| formula | space group | case | theory | remark | result |
|---|---|---|---|---|---|
| ZnCoSr2O2Se2 | P3m1 | - | DFT-HSE06 | not the ground state | lowest zone-centre optic mode frequency (negative when imaginary) 53.82 cm^-1 |
| defect chalcopyrite Al2HgSe4 | - | free carriers (electrons) | HSE06 + spin-orbit coupling | - | (S²σ/τ)_max at T = 300 K 1.9 ×10¹⁰ W/(m K² s); (S²σ/τ)_max at T = 600 K 7.5 ×10¹⁰ W/(m K² s); (S²σ/τ)_max at T = 900 K 17 ×10¹⁰ W/(m K² s) |